DFT results

With DFT (r2SCAN), we obtain for tetragonal AuNi$_2$In (space group I$\bar{4}$m2) a cell volume V (8 atoms) of 115.6 Å³ and a volume per atom of 14.45 Å³.

With DFT (r2SCAN), we obtain for orthorhombic Sc$_4$InN$_5$ (space group Immm) a cell volume V (20 atoms) of 232.7 Å³.